First-principles data

At the PBEsol+DMFT level, Mg2HfZrRh2Ga2 [P-4m2, no. 115] (P-4m2 order with 100% unlike pairs) shows an electronic heat capacity coefficient γ of 11.160 mJ/(mol K²).
According to PBEsol+DMFT, MgPt4PdSb [P4/mmm, no. 123] (+1.5% biaxial strain in the (001) plane) has an electronic heat capacity coefficient γ of 5.404 mJ/(mol K²).